Computed values

Q: What does DFT (r2SCAN) give for the strontium neptunium oxide Sr₂Np₂O₇ in P2₁/m?
A: The single-axis rms displacement u_rms (Sr, 0 K) is 0.040 Å, the single-axis rms displacement u_rms (Np, 0 K) is 0.026 Å and the single-axis rms displacement u_rms (O, 0 K) is 0.061 Å.

Q: What does MACE-MPA-0+D3(BJ) (machine-learned potential) give for the strontium lutetium oxide Sr₃Lu₄O₉ in R32?
A: The G_VRH is 59.00 GPa, the Young's modulus (Voigt–Reuss–Hill average) is 152.4 GPa, the C11 is 217.9 GPa, the C12 is 97.73 GPa, the C13 is 57.87 GPa and the C33 is 237.3 GPa.

Q: What does r2SCAN shifted to the HSE06 gap give for the zinc manganese selenide Zn₃MnSe₄ in I4̄2m?
A: The static refractive index n(0) is 2.44, the optical permittivity ε_opt is 5.93, the refractive index at 589 nm is 2.60, the long-wavelength refractive-index anisotropy is 0.001, the refractive-index anisotropy at 589 nm is 0.008 and the E_onset (direct absorption, α = 1/μm) is 2.59 eV.

Q: What does DFT (r2SCAN) give for the magnesium nickel boride MgNiB₄ in Cmmm?
A: The maximum ρλ over the transport axes is 27.0 ×10⁻¹⁶ Ω m².

Q: What does DFT (r2SCAN) give for the calcium zinc tungsten nitride Ca₂ZnWN₄ in Pmn2₁?
A: The zz component of the Ca electric-field-gradient tensor in its principal axis system is -3.20 ×10²¹ V/m², the electric field gradient asymmetry η at the calcium nucleus is 0.22, the Ca quadrupolar coupling magnitude is 3.16 MHz, the highest-frequency Ca NQR line is 0.673 MHz, the zz component of the Zn electric-field-gradient tensor in its principal axis system is -1.92 ×10²¹ V/m² and the electric field gradient asymmetry η at the zinc nucleus is 0.59.

Q: What does r2SCAN with HSE06 band edges give for N_S in Sr₃B₂S₆ in C2/c (site 8f at 0.07 0.2 0.93, in the growth that favours it most)?
A: The formation energy with the Fermi level at midgap is 3.27 eV.

Q: What does DFT (r2SCAN) give for LaAgGa intermetallic in P6̄m2?
A: The B0 is 65 GPa.

Task: estimate the HSE06, with r2SCAN's spin-orbit correction result for InGaSeS in R3m (light: sun, lifetime: 1, gap: HSE06, bands: semilocal).
Answer: calculated absorber band gap in the cell 1.69 eV

Q: What does DFT (r2SCAN) give for the lanthanum rhodium silicide LaRh₂Si in Cmcm (remark: metallic, and in good metals electrons carry most of the heat)?
A: The Pugh's ratio B/G is 2.77, the compressional wave velocity is 5.01 km s⁻¹, the shear wave velocity is 2.47 km s⁻¹, the mean sound velocity vm is 2.77 km s⁻¹, the Debye temperature TD is 310 K and the amorphous limit of the lattice thermal conductivity is 0.78 W/(m K).

Q: What does r2SCAN with HSE06 band edges give for V_B in PbB₄O₇ in Pmn2₁ (site 4b at 0.25 0.82 0.97) (remark: further charges may be stable)?
A: The unpaired-spin count for q = +3 is 0.00, the unpaired-spin count for q = +1 is 0.00, the unpaired-spin count for q = -1 is 0.00, the unpaired-spin count for q = -2 is 1 and the unpaired-spin count for q = -3 is 0.00.

Q: What does r2SCAN+rVV10 with HSE06 band edges give for V_Sn in Ag₂HgSnTe₂S₂ in C2 (remark: further charges may be stable)?
A: The (+2/−2) defect level above the top of the valence band is 0.55 eV and the (+2/−2) defect level below the bottom of the conduction band is 0.10 eV.

Q: What does r2SCAN + spin-orbit coupling give for conduction electrons in strontium tin selenide Sr₃SnSe₄ in Pmm2 (remark: The undoped crystal's own electrons and holes change the coefficient by 10 μV/K or more up to 10¹⁸ per cm³ at 900 K, and the second set's often at heavier doping and lower temperature too. Those values hang on the gap, and on giving electrons and holes the same relaxation time. r2SCAN usually makes a gap too narrow. HSE06 gives these bands a gap of 0.98 eV)?
A: The max. power factor/τ (T = 300 K) is 4.5 ×10¹⁰ W/(m K² s), the max. power factor/τ (T = 600 K) is 8.9 ×10¹⁰ W/(m K² s) and the max. power factor/τ (T = 900 K) is 19 ×10¹⁰ W/(m K² s).